DFT results

Calculations on perovskite GdScO3 with revPBE+D3 (remark: in its own antiferromagnetic order) yield a net magnetic moment of 0.00 μB per formula unit.
Calculations on V3NiIr2Ga2Al [Amm2] with r2SCAN yield a total spin moment of 0.00 μB per formula unit.
Calculations on K2 S2 Te1 [No. 36] with r²SCAN+rVV10 yield a magnetic moment per formula unit of 0.00 μB.
With r²SCAN+rVV10, we obtain for Ac1 Rh1 [No. 221] a total spin moment of 0.00 μB per formula unit.
Calculations on La2AgPO2 [C2/m] with r2SCAN yield a magnetic moment of 0.00 μB/formula unit.
Calculations on CeRu2Ag [P4/mmm] with PBE yield a magnetic moment of 0.00 μB/formula unit.
With r2SCAN, we obtain for Cu1 Nb3 O12 Th2 [No. 15] a magnetic moment per formula unit of 0.00 μB.
With r²SCANh, we obtain for Cu16 S8 Se16 Si7 Sn1 [No. 6] a net magnetic moment of 0.00 μB/formula unit.